{"compound": "PCl5", "space_group": "P6_3/mmc, hexagonal", "method": "r2SCAN+D4", "magnitude of the lattice energy [kJ mol⁻¹]": 54.6}